EuTaO₄ (europium tantalum oxide) in P2/c, no. 13 | r2SCAN | conventional cell volume (Z = 2): 152.4 Å³ | volume per atom: 12.70 Å³
Ag₄Hg₂SiGeS₂Te₆ in Cm, no. 8 | PET-OMat-S (machine-learned potential) | conventional cell volume (32 atoms): 983.5 Å³
MnCo₃Si₄ (manganese cobalt silicide) in R3, no. 146 | r2SCAN | conventional cell volume (hexagonal axes): 258.7 Å³ | number of atoms in the cell: 24
PtTe (platinum telluride) in R-3m, no. 166 | r2SCAN+D4 | conventional cell volume (hexagonal axes, Z = 6): 276.4 Å³ | volume per atom: 23.03 Å³
intermetallic Fe₃Pb in Fm-3m, no. 225 | PBEsol | conventional cell volume: 219.7 Å³ | number of formula units Z: 4
rock-salt AlP in Fm-3m, no. 225 | r2SCAN | conventional cell volume: 128.2 Å³ | number of formula units Z: 4
ScNiAs (scandium nickel arsenide) in F-43m, no. 216 | r2SCAN | conventional cell volume: 194.9 Å³ | number of formula units Z: 4
Mn₂B (manganese boride) in I4/mcm, no. 140 | r2SCAN | conventional cell volume: 102.6 Å³ | number of formula units Z: 4